Simulation summary

Compound, Symmetry, System, Method, Remark, Result
tetragonal Mn1 Pt1 Ti2, P4/mmm, -, DFT (r2SCAN), -, magnetization M 0.2 μB per atom
AgTeO4, Pca21, -, DFT (r2SCAN), -, Néel temperature 87 K; molecular-field ordering temperature 145 K; Weiss temperature -111 K; magnon bandwidth 138 meV; velocity of the slowest spin waves 11 km s⁻¹
triclinic Cr1 O5 Sn2, P-1, -, hybrid DFT (HSE06), -, max. abs. magnetic moment per Cr atom (within atomic spheres) 3.15 μB
orthorhombic As2 Au2 La1, Cmcm, -, DFT (r2SCAN), -, orbital-resolved DOS at EF for La 5d (eV⁻¹ per La atom) 0.28; orbital-resolved DOS at EF for La 4f (eV⁻¹ per La atom) 0.079; orbital-resolved DOS at EF for Au 5d (eV⁻¹ per Au atom) 0.12; orbital-resolved DOS at EF for As 4s (eV⁻¹ per As atom) 0.025; orbital-resolved DOS at EF for As 4p (eV⁻¹ per As atom) 0.37
trigonal As1 I4 P3 Te4, P3m1, -, rVV10, -, average volume per atom 31 Å³ per atom
monoclinic S7 Se1 V1 W3, Pm, "neutral vanadium antisite on the W site (next to 4 S and 2 Se), supercell of 24 atoms", rVV10, -, DOS within ~0.4 eV of EF 0.459 states/eV per atom
tetragonal Pd1 Pt1 Ta1 Ti1, P4mm, -, DFT (r2SCAN), -, reflectance at 450 nm 51 %; reflectance at 550 nm 56 %; reflectance at 633 nm 56 %; reflectance at 650 nm 58 %
orthorhombic Ba1 O4 Yb2, Pnma, -, DFT (r2SCAN), -, bulk/shear modulus ratio 1.96; longitudinal sound velocity vL 5.02 km s⁻¹; shear wave velocity 2.77 km s⁻¹; vm 3.08 km s⁻¹; ΘD 372 K; theoretical minimum κL 0.97 W/(m·K)
orthorhombic Mg2 Pd1 Zn1, Cmcm, -, DFT (r2SCAN), -, minimum Zn–Zn interatomic distance 2.48 angstrom; Pd–Zn nearest-neighbor distance 2.56 angstrom; Mg–Pd nearest-neighbor distance 2.66 angstrom
orthorhombic CoV2O6·2H2O, Pnma, -, r²SCAN+U, -, hole effective mass along [100] 31 m₀
calcium oxide (100) on top of germanium(111), -, -, r²SCAN+rVV10 with HSE06 band edges, -, valence band lineup (CaO measured from Ge) -3.51 eV; conduction band lineup (CaO measured from Ge) 1.13 eV
trigonal Fe1 Ga15 O48 Si16, P31m, -, hybrid DFT (HSE06), -, calculated bandgap energy 2.8 eV
tetragonal Au1 In2 Zr1, P4/mmm, -, WC, -, DOS within ~0.2 eV of EF 0.413 states/eV per atom; mean carrier speed at the Fermi energy 5.796 10⁵ m/s
orthorhombic cesium triiodide, Pnma, -, r²SCAN with spin–orbit coupling, -, hole-band spin splitting 0.00 meV; spin-splitting coefficient αVB 0.00 eV Å; spin splitting of the conduction band 0.00 meV; CB spin-splitting coefficient α 0.00 eV Å
triclinic C18H10Ca2CuO14, P-1, -, r²SCAN+rVV10, -, compression modulus 30 GPa
cubic bismuth silicon oxide, I23, Si-site Al (Al_Si), r²SCAN with HSE06 band edges, -, (0/-) charge transition level above the VBM 0.44 eV; (0/-) charge transition level below the CBM 3.17 eV
Zr4Co2In3Ga2, P2/m, -, DFT (r2SCAN), -, orbital-resolved DOS at EF for Zr 4d (eV⁻¹ per Zr atom) 0.51; orbital-resolved DOS at EF for Co 3d (eV⁻¹ per Co atom) 0.32; orbital-resolved DOS at EF for In 5s (eV⁻¹ per In atom) 0.020; orbital-resolved DOS at EF for In 5p (eV⁻¹ per In atom) 0.22; orbital-resolved DOS at EF for Ga 4s (eV⁻¹ per Ga atom) 0.017; orbital-resolved DOS at EF for Ga 4p (eV⁻¹ per Ga atom) 0.22
CuInSSe, I212121, -0.75% uniaxial strain along [001], DFT (r2SCAN), -, average volume per atom 23 Å³ per atom
D022 TaPd3, -, -, PBEsol+DMFT, -, long-time d-shell moment in the paramagnet (maximum over sites) 0.000 μB; largest equal-time local magnetic moment of any d shell 0.772 μB
Ca2Pt2AsP, Pmc21, -, DFT (r2SCAN), -, Pt 5d orbital occupancy per atom 9.0; centroid of the occupied Pt 5d PDOS (EF = 0) -4.05 eV; As 4s orbital occupancy per atom 1.7; centroid of the occupied As 4s PDOS (EF = 0) -11.78 eV; As 4p orbital occupancy per atom 4.3; centroid of the occupied As 4p PDOS (EF = 0) -3.58 eV
orthorhombic Ag1 Al2 Ga1 Ir2 Ti3, Amm2, -, SevenNet-l3i5 (machine-learned potential), -, lowest optical-branch frequency at the BZ center (negative for an imaginary mode) 54.25 1/cm
Bi2TeS5, Cmcm, electrons, r²SCAN with spin–orbit coupling, "The undoped crystal's own electrons and holes change the coefficient by 10 μV/K or more up to 10¹⁹ per cm³ at 600 K and up to 10¹⁹ at 900 K, and the second set's often at heavier doping and lower temperature too. Those values hang on the gap, and on giving electrons and holes the same relaxation time. r2SCAN usually makes a gap too narrow. HSE06 gives these bands a gap of 0.59 eV", Seebeck coefficient α for a doping density of 1e+18/cm³ at 300 K -461 μV/K; Seebeck coefficient α for a doping density of 1e+19/cm³ at 300 K -264 μV/K; Seebeck coefficient α for a doping density of 1e+20/cm³ at 300 K -84 μV/K; Seebeck coefficient α for a doping density of 1e+21/cm³ at 300 K -8 μV/K
orthorhombic lead-tin yellow type I, Pbam, -, hybrid DFT (HSE06), -, calculated minimum direct band gap 3.20 eV
CaGa4O7, C2/c, "neutral O vacancy, site 8f at 0.11 0.25 0.64, O-rich", DFT (r2SCAN), -, unrelaxed defect formation energy 4.92 eV; total magnetic moment change ΔM 0.0 μB